BaAgBi in P4/nmm, No. 129, Mg on the Ag site (MgAg), 1 of 8 replaced; HSE; calculated gap between filled and empty levels: 0.000 eV